* ZnBeGe₂N₄ (space group I-4): r2SCAN constant-volume heat capacity at 50 K 10.4 J/(mol K), constant-volume heat capacity at 100 K 40.0 J/(mol K), constant-volume heat capacity at 200 K 91.2 J/(mol K), constant-volume heat capacity at 298 K 129.6 J/(mol K), constant-volume heat capacity at 600 K 176.0 J/(mol K), constant-volume heat capacity at 1000 K 190.4 J/(mol K)
* Ac2Fe3CoSi4 (space group P-4m2): r2SCAN hull distance 42 meV per atom, cohesive energy Ec 4.87 eV per atom, electronic DOS g(EF) 0.52 per eV per atom, bare electronic specific heat coefficient γ 12.2 mJ/(mol K²), calculated density 7.26 g/cm³, formation energy with SOC -0.428 eV per atom